DFT results

Compound	Symmetry	System	Theory	Remark	Result
Al1 Ba2 Ga2	C2/m	-	r2SCAN	-	convex hull distance ΔE$_{hull}$ 53 meV/atom; energy of cohesion 3.09 eV per atom; density of states at the Fermi level 0.46 per eV per atom; bare linear specific-heat coefficient γ$_{b}$ 5.40 mJ/(mol K²); density 4.92 g/cc
hexagonal InGaO$_{3}$	P6$_{3}$/mmc	-	r2SCAN	-	vibrational entropy at 50 K 5.0 J/(mol K); vibrational entropy at 100 K 21.0 J/(mol K); vibrational entropy at 200 K 59.0 J/(mol K); vibrational entropy at 298 K 93.0 J/(mol K); vibrational entropy at 600 K 168.5 J/(mol K); vibrational entropy at 1000 K 229.0 J/(mol K)
Au1 Rh1 Sc1 Zn1	I$\bar{4}$m2	-	r2SCAN	-	convex hull distance ΔE$_{hull}$ 69 meV/atom; energy of cohesion 4.30 eV per atom; density of states at the Fermi level 0.32 per eV per atom; bare linear specific-heat coefficient γ$_{b}$ 3.00 mJ/(mol K²); density 10.75 g/cc; formation enthalpy with spin-orbit coupling -0.722 eV per atom
Au2 Ga2 Sn1 Sr1	P$\bar{3}$m1	-	r2SCAN	-	convex hull distance ΔE$_{hull}$ 112 meV/atom; energy of cohesion 3.35 eV per atom; density of states at the Fermi level 0.37 per eV per atom; bare linear specific-heat coefficient γ$_{b}$ 5.22 mJ/(mol K²); density 9.04 g/cc; formation enthalpy with spin-orbit coupling -0.434 eV per atom
amorphous Ni36Fe33Si17B14	-	-	r2SCAN	a learned potential made the glass	vibrational entropy at 300 K 3.10 k_B per atom; phonon zero-point energy 47.5 meV/atom
Eu2 Na2 O10 Ti3	I4/mmm	-	r2SCAN	-	convex hull distance ΔE$_{hull}$ 59 meV/atom; energy of cohesion 5.94 eV per atom; density of states at the Fermi level 0.36 per eV per atom; bare linear specific-heat coefficient γ$_{b}$ 14.4 mJ/(mol K²); density 5.26 g/cc
Ga2 Rh3 Y1	P6/mmm	-	PBEsol+DMFT	-	linear specific heat coefficient γ 7.458 mJ/(mol K²)
Ga2 Mn1 Pt8	C2/m	-	r2SCAN	-	convex hull distance ΔE$_{hull}$ 84 meV/atom; energy of cohesion 5.38 eV per atom; density of states at the Fermi level 0.69 per eV per atom; bare linear specific-heat coefficient γ$_{b}$ 17.9 mJ/(mol K²); density 17.59 g/cc; formation enthalpy with spin-orbit coupling -0.409 eV per atom
Co16 Fe7 Li1 P1 Sn7	F$\bar{4}$3m	-	r2SCAN, quasi-harmonic to first order, at constant pressure, with the electrons' part, if any	-	C$_{p}$(300 K) from r2SCAN 752 J/(mol K)
Cr1 Si6 Ta2	C222	-	r2SCAN	-	convex hull distance ΔE$_{hull}$ 66 meV/atom; energy of cohesion 5.60 eV per atom; density of states at the Fermi level 0.15 per eV per atom; bare linear specific-heat coefficient γ$_{b}$ 3.24 mJ/(mol K²); density 7.84 g/cc; formation enthalpy with spin-orbit coupling -0.327 eV per atom
Ag6 Pt5	-	(100) thin film, parent-cubic {211} orientation, thickness of about 9 Å, with replacement of the outermost platinum by palladium	PBEsol+DMFT	-	linear specific heat coefficient γ 12.85 mJ/(mol K²)
Ag3 Nb1 S2 Se2	Cmm2	-	r2SCAN+rVV10	-	molar heat capacity at constant volume at 50 K 74.4 J/(mol K); molar heat capacity at constant volume at 100 K 128.0 J/(mol K); molar heat capacity at constant volume at 200 K 172.8 J/(mol K); molar heat capacity at constant volume at 298 K 186.4 J/(mol K); molar heat capacity at constant volume at 600 K 196.0 J/(mol K); molar heat capacity at constant volume at 1000 K 198.4 J/(mol K)
La3Ni2O6	I4/mmm	-	r2SCAN+U	-	vibrational entropy at 50 K 18 J/(mol K); vibrational entropy at 100 K 69 J/(mol K); vibrational entropy at 200 K 179 J/(mol K); vibrational entropy at 298 K 266 J/(mol K); vibrational entropy at 600 K 441 J/(mol K); vibrational entropy at 1000 K 578 J/(mol K)
Cl6 Se2 Tl1	C2/c	-	r2SCAN+rVV10	-	convex hull distance ΔE$_{hull}$ 126 meV/atom; energy of cohesion 2.27 eV per atom; density of states at the Fermi level 0.24 per eV per atom; bare linear specific-heat coefficient γ$_{b}$ 5.04 mJ/(mol K²); density 3.56 g/cc; formation enthalpy with spin-orbit coupling -0.517 eV per atom
Pt1 V3 Zr2	P6$_{3}$/mmc	-	r2SCAN	-	convex hull distance ΔE$_{hull}$ 0.0 meV/atom; energy of cohesion 5.64 eV per atom; density of states at the Fermi level 0.71 per eV per atom; bare linear specific-heat coefficient γ$_{b}$ 10.08 mJ/(mol K²); density 8.81 g/cc; formation enthalpy with spin-orbit coupling -0.465 eV per atom
Cd2 Hg1 Te3	Cc	-	r2SCAN+rVV10	-	vibrational entropy at 50 K 75.0 J/(mol K); vibrational entropy at 100 K 148.2 J/(mol K); vibrational entropy at 200 K 242.4 J/(mol K); vibrational entropy at 298 K 300.0 J/(mol K); vibrational entropy at 600 K 403.2 J/(mol K); vibrational entropy at 1000 K 479.4 J/(mol K)
Co7 Ti1	Fm$\bar{3}$m	(001) biaxial strain, ε$_{∥}$ = -2.25%, ε$_{⊥}$ = 0	PBEsol+DMFT	-	linear specific heat coefficient γ 41.800 mJ/(mol K²)
Ti2Sn	P63/mmc	-2.4% biaxial strain in the (10-10) plane	PBEsol+DMFT	-	linear specific heat coefficient γ 1.722 mJ/(mol K²)
amorphous Si26Te74	-	-	r2SCAN+rVV10	a learned potential made the glass	vibrational entropy at 300 K 5.26 k_B per atom; phonon zero-point energy 27.6 meV/atom
K1 O14 P4 V2	P$\bar{1}$	-	r2SCAN+U	-	convex hull distance ΔE$_{hull}$ 0.0 meV/atom; density of states at the Fermi level 0.13 per eV per atom; bare linear specific-heat coefficient γ$_{b}$ 6.3 mJ/(mol K²); density 2.87 g/cc
Hf1 Pt1 Zn1	P$\bar{6}$2m	-	r2SCAN	-	convex hull distance ΔE$_{hull}$ 31 meV/atom; energy of cohesion 5.38 eV per atom; density of states at the Fermi level 0.50 per eV per atom; bare linear specific-heat coefficient γ$_{b}$ 3.51 mJ/(mol K²); density 14.26 g/cc; formation enthalpy with spin-orbit coupling -0.875 eV per atom
Ti5Mn4	R-3	double counting: fixed, bands: pbesol, kelvin: 600	PBEsol+DMFT at 600 K with a fixed double counting	-	magnetic-ion contribution to the states at the poorer edge of the DMFT gap (0 if there is no gap or a wide band sets it) 0.00 %; electronic heat capacity coefficient by DMFT 47.7 mJ/(mol K²)
TiNbVMo	F-43m	-	r2SCAN	-	convex hull distance ΔE$_{hull}$ 27 meV/atom; energy of cohesion 5.42 eV per atom; density of states at the Fermi level 0.84 per eV per atom; bare linear specific-heat coefficient γ$_{b}$ 7.88 mJ/(mol K²); density 7.36 g/cc
Cd3(BO3)2	Pnnm	-	r2SCAN	-	vibrational entropy at 50 K 21 J/(mol K); vibrational entropy at 100 K 67 J/(mol K); vibrational entropy at 200 K 153 J/(mol K); vibrational entropy at 298 K 221 J/(mol K); vibrational entropy at 600 K 373 J/(mol K); vibrational entropy at 1000 K 502 J/(mol K)
As1 Br2 Th2	P$\bar{3}$m1	-	r2SCAN+rVV10	-	convex hull distance ΔE$_{hull}$ 0.0 meV/atom; energy of cohesion 5.40 eV per atom; density of states at the Fermi level 0.34 per eV per atom; bare linear specific-heat coefficient γ$_{b}$ 4.00 mJ/(mol K²); density 7.66 g/cc; formation enthalpy with spin-orbit coupling -1.642 eV per atom
Co1 Ni1 Pd6	P4/mmm	-	r2SCAN	-	convex hull distance ΔE$_{hull}$ 41 meV/atom; energy of cohesion 4.23 eV per atom; density of states at the Fermi level 1.14 per eV per atom; bare linear specific-heat coefficient γ$_{b}$ 21.60 mJ/(mol K²); density 11.11 g/cc
Cr1 Fe1	P4/nmm	-	r2SCAN	-	convex hull distance ΔE$_{hull}$ 211 meV/atom; energy of cohesion 3.87 eV per atom; density of states at the Fermi level 0.60 per eV per atom; bare linear specific-heat coefficient γ$_{b}$ 2.82 mJ/(mol K²); density 7.28 g/cc
NaSrCu	Cmcm	-	first-order quasi-harmonic phonons in HSE06 (with r2SCAN's k-mesh correction)	-	HSE06 direction-averaged linear CTE at 300 K 31.9 10⁻⁶/K; HSE06-calculated mean Grüneisen constant at 300 K 1.01; (∂P/∂T)_V at 300 K (HSE06) 1.25 MPa/K; Reuss bulk modulus B$_{R}$ at 300 K (HSE06) 11.6 GPa; C$_{p}$(300 K) from HSE06 76.5 J/(mol K); quasi-harmonic atomic volume at 300 K (HSE06) 33.89 Å³ per atom
Be1 Ge1 Hf2 Te1	P$\bar{6}$m2	element: Ge	r2SCAN+rVV10, harmonic	-	high-to-low edge ratio of the lowest-lying vibrational band gap at the r2SCAN level (1 if no gap opens) 1.05; r2SCAN ZPE 41.9 meV/atom; vibrational contribution to the entropy at 298 K using the r²SCAN functional 151.0 J/(mol K); centroid of the Ge-projected phonon DOS calculated with r2SCAN 218 cm^-1; mean force constant of Ge (r2SCAN) 241 N/m; square root of the one-axis MSD of germanium atoms at 0 K calculated with the r²SCAN functional 0.0352 angstrom
Fe8 Hf3 Ti1	R3m	(10$\bar{1}$0) biaxial strain, ε = +0.75%	PBEsol+DMFT	-	linear specific heat coefficient γ 110.12 mJ/(mol K²)
Au1 Bi1 Ni1	F$\bar{4}$3m	-	r2SCAN	-	convex hull distance ΔE$_{hull}$ 68 meV/atom; energy of cohesion 3.39 eV per atom; density of states at the Fermi level 0.43 per eV per atom; bare linear specific-heat coefficient γ$_{b}$ 3.03 mJ/(mol K²); density 13 g/cc; formation enthalpy with spin-orbit coupling 0.124 eV per atom
Ca1 Ga2 Mg2 Zn2	R$\bar{3}$m	-	r2SCAN	-	convex hull distance ΔE$_{hull}$ 15 meV/atom; energy of cohesion 2.33 eV per atom; density of states at the Fermi level 0.23 per eV per atom; bare linear specific-heat coefficient γ$_{b}$ 3.78 mJ/(mol K²); density 4.25 g/cc